With DFT-r2SCAN, we obtain for LiMn2N3 in Cmc21 a unit cell volume (24 atoms) of 260.4 Å³.

With DFT (LDA), we obtain for barium strontium zirconium oxide (BaSrZr₂O₆) in Imm2 a unit cell volume of 277.8 Å³ and a number of atoms in the cell of 20.

With TM, we obtain for magnesium nickel palladium oxide (Mg₂NiPdO₆) in R3 a unit cell volume (hexagonal axes, Z = 3) of 298.5 Å³.

With DFT-r2SCAN, we obtain for strontium scandium arsenide (SrSc₃As₃) in C2/m a unit cell volume (Z = 8) of 1329 Å³.

With DFT-r2SCAN, we obtain for hafnium sulfide (Hf₂S) in Pnnm a unit cell volume (36 atoms) of 645.5 Å³.

With DFT-HSE06, we obtain for VO in Pmmn a unit cell volume (Z = 2) of 39.40 Å³ and a volume per atom of 9.850 Å³.

Calculations on Ga2Mg5Bi in I4/mmm with DFT-r2SCAN yield a unit cell volume (Z = 2) of 343.6 Å³.

Calculations on platinum bromide (PtBr₄) in P2₁/c with r2SCAN+rVV10 yield a unit cell volume (20 atoms) of 563.8 Å³.

With DFT-PBEsol, we obtain for strontium rhodium antimonide (Sr₂Rh₃Sb₄) in Fmmm a unit cell volume of 821.1 Å³, a number of atoms in the cell of 36 and a volume per atom of 22.81 Å³.

With DFT-r2SCAN, we obtain for Zr₄C₂TeSe in P6̄m2 a unit cell volume of 138.9 Å³ and a number of formula units Z of 1.

Calculations on C₂H₆Cl₅SeTa in Cmc2₁ with r2SCAN+D3(BJ) yield a unit cell volume (Z = 4) of 1032 Å³.

Calculations on Bi₁₂PdTa₂WO₂₈ in P1 with DFT-HSE06 yield a unit cell volume of 655.6 Å³ and a number of formula units Z of 1.